Simulation summary

At the r²SCAN+rVV10 level, Ca7Sb3N2 (I4/mmm) shows a Ca 3d contribution to N(EF) in states per eV per Ca atom of 0.095, a Sb 5s contribution to N(EF) in states per eV per Sb atom of 0.003, a Sb 5p contribution to N(EF) in states per eV per Sb atom of 0.55 and a N 2p contribution to N(EF) in states per eV per N atom of 0.44. According to r²SCAN, intermetallic Ca5InAl2 (I4/mcm) has a Ca 3d contribution to N(EF) in states per eV per Ca atom of 0.36, an In 5s contribution to N(EF) in states per eV per In atom of 0.008, an In 5p contribution to N(EF) in states per eV per In atom of 0.57 and an Al 3p contribution to N(EF) in states per eV per Al atom of 0.81. According to r²SCAN+rVV10, SbAs3 (R3m) has a Sb 5s contribution to N(EF) in states per eV per Sb atom of 0.019, a Sb 5p contribution to N(EF) in states per eV per Sb atom of 0.057, an As 4s contribution to N(EF) in states per eV per As atom of 0.018 and an As 4p contribution to N(EF) in states per eV per As atom of 0.074. According to r²SCAN, LaMnB4 (Pbam) has a La 5d contribution to N(EF) in states per eV per La atom of 0.28, a La 4f contribution to N(EF) in states per eV per La atom of 0.058, a Mn 3d contribution to N(EF) in states per eV per Mn atom of 0.65 and a B 2p contribution to N(EF) in states per eV per B atom of 0.10. At the r²SCAN level, intermetallic Ag4Zn5Ga2 (P2/m) shows an Ag 4d contribution to N(EF) in states per eV per Ag atom of 0.043, a Zn 3d contribution to N(EF) in states per eV per Zn atom of 0.005, a Ga 4s contribution to N(EF) in states per eV per Ga atom of 0.079 and a Ga 4p contribution to N(EF) in states per eV per Ga atom of 0.31. According to r²SCAN, intermetallic Fe5Co3 (P4/mmm) has a Fe 3d contribution to N(EF) in states per eV per Fe atom of 0.23 and a Co 3d contribution to N(EF) in states per eV per Co atom of 0.16. At the r²SCAN level, intermetallic NiPd2Cu3 (P-1) shows a Ni 3d contribution to N(EF) in states per eV per Ni atom of 1.53, a Pd 4d contribution to N(EF) in states per eV per Pd atom of 0.42 and a Cu 3d contribution to N(EF) in states per eV per Cu atom of 0.16. According to r²SCAN, Ni3Ga2 (R-3m) has a Ni 3d contribution to N(EF) in states per eV per Ni atom of 0.42, a Ga 4s contribution to N(EF) in states per eV per Ga atom of 0.039 and a Ga 4p contribution to N(EF) in states per eV per Ga atom of 0.17.